Q: What does HSE06 give for NaBaZnSb (sodium barium zinc antimonide) (F4̄3m)?
A: The unit cell volume (Z = 4) is 508.4 Å³ and the volume per atom is 31.77 Å³.

Task: estimate the PBEsol result for zirconium orthosilicate (ZrSiO₄) (P2).
Answer: unit cell volume 282.0 Å³ and number of atoms in the cell 18

Task: estimate the PBEsol result for Mg₂ZnO₃ (magnesium zinc oxide) (Immm).
Answer: unit cell volume (12 atoms) 114.8 Å³

Task: estimate the PBEsol result for YLuAsSb (R3m).
Answer: unit cell volume (hexagonal axes, 12 atoms) 302.7 Å³

Q: What does rigid-ion Morse (force field) give for SnSiO₄ (Pmn2₁)?
A: The unit cell volume (12 atoms) is 121.5 Å³ and the volume per atom is 10.13 Å³.

Task: estimate the SCAN result for LaGeAlTiO₆ (F4̄3m).
Answer: unit cell volume (Z = 4) 442.4 Å³

Task: estimate the PBE result for CsAuBr4 (P21/c).
Answer: unit cell volume 492.1 Å³ and number of atoms in the cell 12

Q: What does PBEsol give for LiPt3 (Pm-3m)?
A: The unit cell volume is 55.99 Å³ and the number of atoms in the cell is 4.